Simulation summary

Crystal; Symmetry; Case; Functional; Remark; Result
Ba2Ag4Sn2SeS5Te2; P1; -; DFT (PBEsol); -; S–neighbour distance averaged over the 2 closest atoms 2.450 Å
Ca3AsCl3; Pm-3m; Cl_i; r2SCAN+rVV10 with HSE06 band edges; further charges may be stable; PL band width W(300 K) for electron capture by the 0 state 0.45 eV
CsSb2; C2/m; -; r2SCAN+rVV10; -; "m* of holes at 2° from the c-axis 0.50 m_e; m_h* (∥ b) 1.4 m_e; hole effective mass at 2° from the a* axis 2.5 m_e"
RbC3O3N7; Pca2_1; -; r2SCAN meta-GGA; -; "main component V_zz of the EFG tensor at Rb 2.70 ×10²¹ V/m²; η_Q(Rb) 0.44; unsigned quadrupole coupling constant (QCC) of Rb 8.72 MHz; highest Rb NQR frequency 4.50 MHz"